First-principles data

r2SCAN run on monoclinic K2Ti2O5 in C2/m, #12 finished: cell volume V = 280.4 Å³, number of formula units Z = 2
r2SCAN run on β-CoAl finished: unit cell volume = 22.50 Å³, number of formula units Z = 1